Task: estimate the r2SCAN+rVV10 result for a P4/mmm SrNb4O6(001)/Pm-3m VIr3(100) stack.
Answer: ideal work of separation 2.18 J m-2, minimum interfacial distance 2.12 angstrom and ΔΦ (SrNb4O6 relative to VIr3) -2.06 eV

Task: estimate the r2SCAN+rVV10 result for a P63mc CdSe(10-10)/F-43m GaN(100) stack.
Answer: ideal work of separation 1.69 J m-2, minimum interfacial distance 2.16 angstrom and interface dipole 1.28 eV